First-principles data

With DFT-r2SCAN, we obtain for Pd8Ga2B (space group No. 12) a computed VBM–CBM gap of 0.00 eV.

With vdW-DF-cx, we obtain for InSb2Se4Br (space group C2/m) a ΔE_f of -0.42 eV atom⁻¹.

With EAM (force field), we obtain for TiMoCu (space group No. 129) a G_VRH of 66.98 GPa, a Young's modulus (Voigt–Reuss–Hill average) of 173.4 GPa, a C11 of 213.3 GPa, a C12 of 112.6 GPa, a C13 of 107.9 GPa and a C33 of 185.3 GPa.

Calculations on Y4PdTe2Se (space group No. 10) with r²SCAN+rVV10 yield a free-carrier plasma frequency of 2.68 eV, an RMS Fermi velocity of 3.69 ×10⁵ m/s, a product of resistivity and mean free path of 26.6 ×10⁻¹⁶ Ω m², a plasma frequency along the direction where it is lowest of 2.28 eV, an ω_p,max of 3.03 eV and a best-axis ρλ of 21.1 ×10⁻¹⁶ Ω m².

Calculations on La2CuGa7 (space group P4mm) with DFT-r2SCAN yield a 4s orbital population per Ga atom (occupied states) of 1.0, an occupied Ga 4s band centre relative to E_F of -6.74 eV, a 4p orbital population per Ga atom (occupied states) of 2.1 and an occupied Ga 4p band centre relative to E_F of -3.56 eV.

With r²SCAN+rVV10, we obtain for amorphous La61Hf39 oxide (remark: a learned potential made the glass) an average Z*(Hf) of 4.80 e, an average Z*(La) of 4.14 e and an average Z*(O) of -2.60 e.

Calculations on TlNpBr5 (space group No. 15) with r²SCAN+U yield a distance to the convex hull of 44 meV per atom and a theoretical density of 5.06 g/cm^3.

Calculations on CaLaCuSe2S (space group No. 63) with r²SCAN with spin–orbit coupling yield a n_i at 900 K of 3e+16 per cm³.

Calculations on CoI3 (space group No. 12) (+1.6% uniaxial strain along [010]) with r²SCAN+rVV10 yield a computed VBM–CBM gap of 0.84 eV.

With DFT-r2SCAN, we obtain for La4Ni3Ru (space group No. 25) a V_zz(Ru) of 2.64 ×10²¹ V/m², a η_Q(Ru) of 0.41, an absolute value of eQV_zz/h at the ruthenium nucleus of 29.3 MHz and a frequency of the uppermost Ru NQR line of 8.53 MHz.

Calculations on InOCl (space group Pmmn) with r²SCAN+rVV10 and r²SCAN yield a Fröhlich α (electrons) of 1.55, a conduction-band polaron binding energy of 71 meV, an effective mass of the electron polaron of 0.46 m_0 and an average LO phonon energy of 45 meV.

Calculations on NiPSe (space group No. 156) with DFT (LDA) yield a cell volume per atom of 15.0 Å^3/atom.